Calculated properties

DFT-r2SCAN gives LiYbP4O12 in C2/c (at 600 K) a median mean free path of heat carriers of 6.0 nm, a v_median of heat-carrying phonons of 2.8 km s⁻¹ and a median relaxation time τ of the heat carriers of 2.2 ps.

r²SCAN+rVV10 predicts that GeSiC₃ in No. 166 has a theoretical energy gap of 0.2 eV.

DFT-r2SCAN gives W₂Rh₅Pt₅ in No. 12 an ε″ (interband, 3 eV) of 25 and an ε″ (interband, 5 eV) of 6.4.

DFT-r2SCAN gives ScMgZn in No. 189 a lightness (L*) of 83, an a* value of -1, a yellowness (b*) of 9 and a chroma C* of 9.

DFT-r2SCAN predicts that La₂PdPt₃As₄ in No. 115 has a PDOS(EF) of lanthanum 5d orbitals per eV per atom of La of 0.23, a PDOS(EF) of lanthanum 4f orbitals per eV per atom of La of 0.070, a PDOS(EF) of palladium 4d orbitals per eV per atom of Pd of 0.25, a PDOS(EF) of platinum 5d orbitals per eV per atom of Pt of 0.19, a PDOS(EF) of arsenic 4s orbitals per eV per atom of As of 0.024 and a PDOS(EF) of arsenic 4p orbitals per eV per atom of As of 0.23.

DFT-HSE06 gives LaPd₆Bi in No. 123 a density of states within about 0.4 eV of the Fermi energy of 0.289 states/eV per atom.

r²SCAN+rVV10 gives a-B₄₀N₂₉C₂₆H₅ (mass density 2.965 g cm⁻³) (remark: a learned potential made the glass; the glass is under strong stress; this method failed its lab check; its conductivities tend to be low) an AF thermal conductivity at 100 K of 0.455 W m-1 K-1, an AF thermal conductivity at 150 K of 0.867 W m-1 K-1, an AF thermal conductivity at 200 K of 1.28 W m-1 K-1, an AF thermal conductivity at 250 K of 1.66 W m-1 K-1, an AF thermal conductivity at 400 K of 2.45 W m-1 K-1 and an AF thermal conductivity at 500 K of 2.75 W m-1 K-1.

DFT-r2SCAN predicts that Cs₂Pt₂NiSe₄ in No. 69 has a unit cell dimension a of 6.731 Å, a b of 10.76 Å, a lattice parameter c of 14.53 Å, a crystal density of 6.508 g cm⁻³, an avg. NN distance rNN of 2.668 Å and a shortest interatomic distance of 2.340 Å.

DFT-r2SCAN predicts that ZrRh₄Zn₂In in No. 123 has an electric field gradient Vzz at Zr of 0.65 ×10²¹ V/m², an EFG asymmetry (Zr) of 0.00, a size of the Zr NMR quadrupolar coupling CQ of 2.75 MHz, a highest Zr NQR frequency of 0.825 MHz, an electric field gradient Vzz at Rh of -3.06 ×10²¹ V/m² and an EFG asymmetry (Rh) of 0.58.

DFT-r2SCAN predicts that Sr₂PdCu₄Ga₃ in No. 115 has a size of the Pd NMR quadrupolar coupling CQ of 44.7 MHz and a highest Pd NQR frequency of 13.4 MHz.

r²SCAN+rVV10 predicts that InAlSeS2 in Cmc21 (at 300 K) has a lattice component of thermal conductivity (κl) of 4.7 W m-1 K-1, a phonon thermal conductivity of the isotopically pure crystal of 4.7 W m-1 K-1, a κL at 100 nm grain size of 2.7 W m-1 K-1, a lattice thermal diffusivity αL of 2.9 mm²/s, a volumetric heat capacity at constant volume of 1.59 MJ/(m³ K) and a mode-heat-capacity-weighted average anharmonic linewidth as a percentage of frequency of 1.9.

PET-OMat-S (machine-learned potential) gives ordered BeCd₂Se₀.₅Te₂.₅ in No. 156 (remark: without LO-TO splitting) a highest-frequency Γ mode without LO–TO splitting of 505 cm^-1.

DFT-r2SCAN gives Sr₂Mg₃Pt₂ in No. 12 a formation energy from the elements of -0.7 eV/atom.

AM05 predicts that NiAs-type MgSe in P63/mmc (-1.5% biaxial strain in the (0001) plane) has an E_strain of 4.262 meV atom⁻¹ and a mean in-plane stress σ∥ (positive = tensile) of -2.246 GPa.

r²SCAN+rVV10 gives C₁₃H₁₂BrN₃O₄ in No. 9 a minimum C–H interatomic distance of 1.08 Å, a minimum C–O interatomic distance of 1.21 Å, a minimum O–N interatomic distance of 1.23 Å, a minimum C–N interatomic distance of 1.34 Å, a smallest carbon–carbon separation d_min of 1.38 Å and a minimum C–Br interatomic distance of 1.90 Å.

SCAN gives CsNaH2 in R3m a theoretical smallest valence-to-conduction band gap at the same k-point of 3.066 eV.

DFT-r2SCAN predicts that FeAl in No. 123 has a formation energy from the elements of -0.3 eV/atom. In the lab, FeAl (B2, Pm-3m) shows a formation enthalpy of -0.26 eV/atom.

HSE06 with spin–orbit coupling gives the ZnSeTe (75% Te)/MgS heterojunction on ZnSe₀.₇₉Te₀.₂₁(110) a CBM of MgS relative to ZnSe₀.₂₅Te₀.₇₅ of -0.0426 eV, a VBM of ZnSe₀.₂₅Te₀.₇₅ relative to MgS of 2.56 eV, a theoretical band gap Eg of ZnSe₀.₂₅Te₀.₇₅ of 1.83 eV and a theoretical band gap Eg of MgS of 4.34 eV.

DFT-r2SCAN gives a neutral Y vacancy in CaYZn4 in Immm (24-atom cell, from the pure elements) a formation enthalpy of 3.3 eV.

DFT-r2SCAN predicts that the (100) facet of LaPdAuGe₂ in No. 129 (terminated by LaPdAuGe₂ over LaPdAuGe₂) has an average surface stress (fxx + fyy)/2 (positive in tension) of 2.4 N/m.

DFT (LDA) gives TaCo₃ in No. 194 (remark: doubtful: it includes the strain energy of another functional's geometry) a relative energy vs. the R3̄m polymorph of 6.68 meV atom⁻¹.

DFT-r2SCAN predicts that Ta₄Fe₃ in No. 191 has a bulk modulus K of 199 GPa.

DFT-r2SCAN gives BaTl2 in P63/mmc an electrical resistivity along the a axis at 300 K of 31 μΩ-cm and a c-axis resistivity at 300 K of 80 μΩ-cm.

DFT-r2SCAN predicts that MgAg6Cd in Fm-3m (spin-orbit: if heavy) has a phonon-limited resistivity at 300 K along the most conductive direction (r2SCAN, with any spin-orbit correction) of 3.37 μΩ-cm, a r2SCAN electrical resistivity anisotropy ratio (max/min, including any SOC correction) of 1.00, a phonon-limited resistivity at 77 K from the Ziman formula (r2SCAN, including any spin-orbit correction) of 0.66 μΩ-cm, a temperature coefficient of the phonon-limited resistivity at 300 K (r2SCAN, with any spin-orbit correction) of 0.348 % per K, a Drude momentum relaxation time of electrons at 300 K in r2SCAN, with any spin-orbit coupling correction included of 22.3 fs and a bare plasma frequency from the r2SCAN functional, after any correction for spin-orbit effects of 8.07 eV.